Computed values

Crystal & Symmetry & Case & observed & Method & Remark & Result \\
\hline
brownmillerite Sr$_2$In$_2$O$_5$ & Ima2 & La$_{\mathrm{Sr}}$ & - & r2SCAN with HSE06 band edges & - & transition level above valence band (+1/0) 2.28 eV; transition level below conduction band (+1/0) 0.03 eV \\
non-crystalline SiO$_2$ & - & Cl$_{\mathrm{O}}$, ⟨…⟩ over sites & - & HSE06 & this method failed its lab check; a learned potential made the glass; HSE06 spreads holes too much in silica & transition level above valence band (0/-1) 4.75 eV; transition level below conduction band (0/-1) 2.74 eV; transition level above valence band (+1/-1) 4.88 eV; transition level below conduction band (+1/-1) 2.62 eV \\
ordered Cd$_{0.75}$Zn$_{0.25}$Te & I$\bar{4}$2m & V$_{\mathrm{Te}}$ & - & r2SCAN+rVV10 with HSE06 band edges & - & transition level above valence band (+2/0) 0.70 eV; transition level below conduction band (+2/0) 1.01 eV; transition level above valence band (0/-2) 1.53 eV; transition level below conduction band (0/-2) 0.18 eV \\
rock-salt lead(II) telluride & - & N$_{\mathrm{Te}}$ & - & r2SCAN+rVV10 with HSE06 band edges & - & transition level above valence band (0/-1) 0.00 eV; transition level below conduction band (0/-1) 1.15 eV \\
palmierite-type strontium orthophosphate & - & C$_{\mathrm{O}}$, 6c lattice site at (0, 0, 0.33) in reduced coordinates & - & HSE06 & further charges may be stable & transition level above valence band (+4/+1) 2.15 eV; transition level below conduction band (+4/+1) 5.29 eV; transition level above valence band (+1/0) 3.25 eV; transition level below conduction band (+1/0) 4.19 eV; transition level above valence band (0/-1) 4.17 eV; transition level below conduction band (0/-1) 3.27 eV \\
ordered CuAlTe$_{1.5}$Se$_{0.5}$ & C2 & N$_{\mathrm{Te}}$, 4c lattice site at (0.25, 0.74, 0.76) in reduced coordinates & - & HSE06 & - & transition level above valence band (0/-1) 0.06 eV; transition level below conduction band (0/-1) 1.99 eV \\
tetragonal strontium molybdate(VI) & - & Mo$_{\mathrm{i}}$ & - & r2SCAN with HSE06 band edges & further charges may be stable & transition level above valence band (+1/0) 3.87 eV; transition level below conduction band (+1/0) 1.38 eV \\
Cu2CdSiTeSe3 & Cm & F on Se's site, site 4b at 0.36 0.28 0.22 & - & r2SCAN with HSE06 band edges & - & transition level above valence band (+1/0) 1.36 eV; transition level below conduction band (+1/0) 0.01 eV \\
Sr$_4$Ta$_2$O$_9$ & P6$_3$/m & O$_{\mathrm{i}}$ & - & HSE06 & further charges may be stable & transition level above valence band (0/-2) 2.67 eV; transition level below conduction band (0/-2) 3.22 eV \\
wurtzite-derived Mg$_2$PN$_3$ & - & Nd$_{\mathrm{Mg}}$ & - & HSE06 & 4f levels left out & transition level above valence band (+1/0) 4.00 eV; transition level below conduction band (+1/0) 1.06 eV; transition level above valence band (0/-1) 4.14 eV; transition level below conduction band (0/-1) 0.92 eV; transition level above valence band (-1/-3) 4.93 eV; transition level below conduction band (-1/-3) 0.13 eV \\
3R-molybdenum(IV) selenide & - & Br$_{\mathrm{Se}}$, Wyckoff site 3a, x = 0, y = 0, z = 0.42 & - & r2SCAN+rVV10 with HSE06 band edges & - & transition level above valence band (+1/0) 1.19 eV; transition level below conduction band (+1/0) 0.22 eV \\
hexagonal cadmium(II) telluride & - & Li$_{\mathrm{Cd}}$ & CdTe (F-43m): defect level above the valence band = 58 meV (for Li, shallow acceptor, Cd site), defect level above the valence band = 57.8 meV (for Li, acceptor) & r2SCAN+rVV10 with HSE06 band edges & - & transition level above valence band (0/-1) 0.07 eV; transition level below conduction band (0/-1) 1.54 eV \\
SiC (carborundum) & P6$_3$mc & V$_{\mathrm{C}}$, Wyckoff site 2a, x = 0, y = 0, z = 0.17 & - & HSE06 & - & transition level above valence band (+2/+1) 1.49 eV; transition level below conduction band (+2/+1) 1.39 eV; transition level above valence band (+1/0) 1.62 eV; transition level above valence band (0/-1) 2.85 eV; transition level below conduction band (0/-1) 0.02 eV \\
CsHoZnTe$_3$ & Cmcm & Al$_{\mathrm{Zn}}$ & - & DD-RSH-CAM & 4f levels left out & transition level above valence band (+1/-1) 2.19 eV; transition level below conduction band (+1/-1) 0.24 eV \\
Ba4TiSb4 & P42/nmc & Cr on Ti's site & - & HSE06 & - & transition level above valence band (0/-1) 0.51 eV; transition level below conduction band (0/-1) 0.58 eV; transition level above valence band (-1/-2) 0.70 eV; transition level below conduction band (-1/-2) 0.39 eV \\
Ge$_3$TeSe$_2$ & P3m1 & Se$_{\mathrm{Ge}}$, Wyckoff position 1b at (1/3, 2/3, 0.32) & - & r2SCAN+rVV10 with HSE06 band edges & further charges may be stable & transition level above valence band (0/-2) 0.14 eV; transition level below conduction band (0/-2) 0.55 eV \\